Computed values

With DFT-r2SCAN, we obtain for RhPtZn6 [Pmm2] an ε1 at 633 nm of -8.4 and an ε2 at 633 nm of 16.
With DFT-r2SCAN, we obtain for VTiGeN [P-3m1] a dNN(V–N) of 2.02 angstrom, a dNN(Ti–N) of 2.09 angstrom and a dNN(V–Ge) of 2.64 angstrom.
Calculations on a (001)-oriented surface of InMnF₃ [P-1] (top layer In, then F) with r²SCAN+U+rVV10 yield an outward displacement of the outermost In atoms relative to the slab centre of 0.05 angstrom.
Calculations on PbFCl-type GdOCl with DFT-r2SCAN yield a specific heat capacity at constant volume cV (T = 298 K) of 0.312 J/(g K).
Calculations on Ca3Pd4As4 [Pmmm] with DFT-r2SCAN yield a formation energy of -0.96 eV/atom.
With DFT-r2SCAN, we obtain for Ga₃PdRu₂ [Cmmm] a second-order elastic constant C11 of 335 GPa, a second-order elastic constant C12 of 153 GPa, a second-order elastic constant C13 of 152 GPa, a second-order elastic constant C22 of 303 GPa, a second-order elastic constant C23 of 137 GPa and a second-order elastic constant C33 of 325 GPa.
With DFT-r2SCAN, we obtain for Pt₂IrMg₃Y₃ [P-62m] an Y 4d orbital occupancy per atom of 2.1, an occupied Y 4d band center relative to the Fermi level of -2.58 eV, an Ir 5d orbital occupancy per atom of 8.6, an occupied Ir 5d band center relative to the Fermi level of -2.47 eV, a Pt 5d orbital occupancy per atom of 9.2 and an occupied Pt 5d band center relative to the Fermi level of -3.58 eV.
With DFT-r2SCAN, we obtain for the (103) surface of LiCa5BiS2F10 [I4mm] a surface energy γ of 0.56 J/m².
With DFT-r2SCAN, we obtain for Zn₁₆Cu₇Hf₆ [Fm-3m] an ε1 at 633 nm of -4.2 and an ε2 at 633 nm of 19.
Calculations on Mn₄P₆ON₁₂ [I-43m] with DFT-r2SCAN yield a computed energy band gap of 3.04 eV.
With r²SCAN+rVV10, we obtain for Ge5Te6 [R-3m] a Ge 4s orbital occupancy per atom of 1.8, an occupied Ge 4s band center relative to the Fermi level of -7.59 eV, a Ge 4p orbital occupancy per atom of 2.3, a Te 5s orbital occupancy per atom of 1.8, an occupied Te 5s band center relative to the Fermi level of -11.24 eV and a Te 5p orbital occupancy per atom of 4.1.
Calculations on delafossite CuScO2 [R-3m] with DFT-r2SCAN yield a strongest infrared line wavenumber of 354 cm^-1, an infrared intensity IIR of the strongest IR-active phonon of 2098 km/mol, an IR intensity summed over all modes of 3023 km/mol and a max. polar LO freq. of 747 cm^-1.